DFT results

formula	space group	theory	E_f [eV/atom]
Ag1 Pt1 Sc2	P4/mmm	GGA-PBEsol	-0.78